Simulation summary

formula & symmetry & functional & result \\
\hline
C16H14CdN6S4 & P-1 & r²SCAN+rVV10 shifted to the HSE06 gap & refractive index at 589 nm (at 24° from c) 1.76; refractive index at 589 nm (at 41° from b) 1.79; refractive index at 589 nm (at 28° from a) 2.07 \\
tetragonal NiBiSr2O6 & No. 87 & r²SCAN+U shifted to the HSE06 gap & refractive index at 589 nm (across c) 3.62; refractive index at 589 nm (along c) 2.58 \\
monoclinic GaLaBaO4 & No. 11 & r²SCAN shifted to the HSE06 gap & refractive index at 589 nm (along b) 1.87; refractive index at 589 nm (at 47° from a) 1.91; refractive index at 589 nm (at 29° from c) 1.94 \\
triclinic AlAgBrCl3 & No. 1 & r²SCAN+rVV10 shifted to the HSE06 gap & refractive index at 589 nm (at 16° from c) 1.74; refractive index at 589 nm (at 47° from a) 1.77; refractive index at 589 nm (at 46° from a) 1.77 \\
monoclinic SrSnAs2O8 & No. 12 & r²SCAN shifted to the HSE06 gap & refractive index at 589 nm (nearly perpendicular to the bc plane) 1.73; refractive index at 589 nm (along b) 1.74; refractive index at 589 nm (at 5° from c) 1.80 \\
orthorhombic SrK4Si3O9 & No. 40 & r²SCAN shifted to the HSE06 gap & refractive index at 589 nm (along a) 1.59; refractive index at 589 nm (along b) 1.59; refractive index at 589 nm (along c) 1.60 \\
rhombohedral Mo6FeNa9O24 & No. 148 & r²SCAN+U shifted to the HSE06 gap & refractive index at 589 nm (across c) 1.88; refractive index at 589 nm (along c) 1.87 \\
La2Se2S & Ibam & r²SCAN+rVV10 shifted to the HSE06 gap & refractive index at 589 nm (along a) 2.77; refractive index at 589 nm (along b) 2.83; refractive index at 589 nm (along c) 2.80 \\
monoclinic ZrPaN3 & No. 12 & r²SCAN shifted to the HSE06 gap & refractive index at 589 nm (at 7° from a) 3.19; refractive index at 589 nm (nearly perpendicular to the ab plane) 3.33; refractive index at 589 nm (along b) 3.47 \\
monoclinic TmSm2Na3S6 & No. 12 & r²SCAN shifted to the HSE06 gap & refractive index at 589 nm (perpendicular to the ab plane) 2.23; refractive index at 589 nm (along a) 2.38; refractive index at 589 nm (along b) 2.38 \\
monoclinic TcTlH2Cl8 & No. 12 & r²SCAN+rVV10 shifted to the HSE06 gap & refractive index at 589 nm (along c) 2.39; refractive index at 589 nm (along b) 2.17; refractive index at 589 nm (perpendicular to the bc plane) 2.25 \\
monoclinic YAgRbBr6 & No. 5 & r²SCAN+rVV10 shifted to the HSE06 gap & refractive index at 589 nm (along b) 1.65; refractive index at 589 nm (at 28° from a) 1.73; refractive index at 589 nm (at 33° from c) 2.19 \\
monoclinic Ti6Li2O13 & No. 12 & r²SCAN shifted to the HSE06 gap & refractive index at 589 nm (at 3° from a) 2.11; refractive index at 589 nm (along b) 2.11; refractive index at 589 nm (nearly perpendicular to the ab plane) 2.21 \\
trigonal Pm2TeS2 & No. 164 & r²SCAN+rVV10 shifted to the HSE06 gap & refractive index at 589 nm (across c) 2.88; refractive index at 589 nm (along c) 2.81 \\
trigonal Mo3WTe6Se2 & No. 156 & r²SCAN+rVV10 shifted to the HSE06 gap & refractive index at 589 nm (across c) 5.01; refractive index at 589 nm (along c) 4.05 \\
scheelite NbCeO4 & - & r²SCAN+U shifted to the HSE06 gap & refractive index at 589 nm (across c) 2.10; refractive index at 589 nm (along c) 2.05 \\
orthorhombic TiInF5 & No. 71 & r²SCAN+U shifted to the HSE06 gap & refractive index at 589 nm (along a) 1.75; refractive index at 589 nm (along b) 1.85; refractive index at 589 nm (along c) 1.74 \\
triclinic C10H10N4OS & No. 2 & r²SCAN+rVV10 shifted to the HSE06 gap & refractive index at 589 nm (at 35° from b) 1.56; refractive index at 589 nm (at 16° from c) 2.05; refractive index at 589 nm (at 46° from a) 2.37 \\
monoclinic (H3O)2SnCl6·8H2O & No. 14 & r²SCAN+rVV10 shifted to the HSE06 gap & refractive index at 589 nm (along b) 1.62; refractive index at 589 nm (nearly perpendicular to the bc plane) 1.62; refractive index at 589 nm (at 4° from c) 1.63 \\
rhombohedral Ni2TmSbO6 & No. 146 & r²SCAN+U shifted to the HSE06 gap & refractive index at 589 nm (across c) 2.03; refractive index at 589 nm (along c) 2.01 \\
monoclinic Ag2AsS2 & No. 7 & r²SCAN shifted to the HSE06 gap & refractive index at 589 nm (perpendicular to the bc plane) 3.13; refractive index at 589 nm (along c) 3.30; refractive index at 589 nm (along b) 3.45 \\
monoclinic U2Cs2O7 & No. 12 & r²SCAN shifted to the HSE06 gap+SOC & refractive index at 589 nm (along b) 1.87; refractive index at 589 nm (perpendicular to the ab plane) 1.95; refractive index at 589 nm (along a) 1.97 \\
KZrSnF7 & Pmna & r²SCAN shifted to the HSE06 gap & refractive index at 589 nm (along a) 1.64; refractive index at 589 nm (along b) 1.64; refractive index at 589 nm (along c) 1.66 \\
orthorhombic BeN6O14 & No. 43 & r²SCAN+rVV10 shifted to the HSE06 gap & refractive index at 589 nm (along a) 1.90; refractive index at 589 nm (along b) 1.82; refractive index at 589 nm (along c) 1.86 \\